DFT results

Task: estimate the PBE+U result for triclinic K$_{3}$Mn$_{2}$F$_{9}$ (P1) (remark: another spin order may be lower).
Answer: total spin moment 7.99 μB/formula unit

Q: What does DFT-r2SCAN give for monoclinic AgC$_{3}$O$_{5}$N$_{5}$ (P2$_{1}$/c)?
A: The total spin moment is 0.00 μB per formula unit.

Q: What does DFT-PBEsol give for MnCoGe (P-62m)?
A: The total spin moment is 3.82 μB per formula unit.

Q: What does DFT-r2SCAN give for rhombohedral CaCu$_{4}$As$_{2}$ (R$\bar{3}$m)?
A: The net moment per formula unit is 0.00 μB.

Task: estimate the DFT-PBE result for V3ReB4 (Pmm2).
Answer: total magnetic moment per formula unit 0.00 μB

Q: What does DFT-r2SCAN give for monoclinic BiZrF$_{7}$ (P2$_{1}$)?
A: The magnetic moment is 0.00 μB per formula unit.

Task: estimate the r2SCAN+rVV10 result for SiSb4 (R-3m).
Answer: magnetic moment 0.00 μB/formula unit

Task: estimate the optB88-vdW result for hexagonal ZrFe$_{6}$Ge$_{6}$ (P6/mmm) (remark: other calculations of this phase find no net moment).
Answer: net magnetic moment 10.69 μB per formula unit

Q: What does r2SCAN+rVV10 give for tetragonal Fr$_{2}$AgAsBr$_{6}$ (P4mm)?
A: The magnetic moment per formula unit is 0.00 μB.

Task: estimate the DFT-r2SCAN result for hexagonal Th$_{5}$Ge$_{3}$ (P6$_{3}$/mcm).
Answer: net magnetic moment 0.00 μB/formula unit

Q: What does r2SCAN+rVV10 give for orthorhombic Ho(TeO$_{3}$)Cl (Pnma) (remark: 4f moments left out)?
A: The total magnetic moment is 0.00 μB per formula unit.

Q: What does r2SCAN+D3(BJ) give for monoclinic LaGdH$_{2}$I$_{4}$ (C2/m) (remark: another spin order may be lower)?
A: The net magnetic moment is 7.00 μB per formula unit.

Q: What does DFT-PBE give for BaCuVS4 (P4/nbm)?
A: The magnetic moment is 0.00 μB/formula unit.

Q: What does HSE06+D3 give for trigonal TlLuO$_{2}$ (P$\bar{3}$m1)?
A: The magnetic moment is 0.00 μB per formula unit.

Q: What does r2SCAN+rVV10 give for monoclinic Ca$_{5}$N$_{3}$ (C2/m) (remark: the magnetic order is undecided)?
A: The total magnetic moment per formula unit is 0.36 μB.

Q: What does r2SCAN+rVV10 give for monoclinic As$_{4}$Se$_{5}$ (P2$_{1}$)?
A: The net moment is 0.00 μB/formula unit.